- C10H20MoN2O2 (P-1): r2SCAN+rVV10 effective hole mass along a direction 4 degrees from the crystallographic b axis 33 m_e
- Ca2MnNb2O8 (C2/c): r2SCAN+U hole effective mass perpendicular to the ab plane 4.0 m_e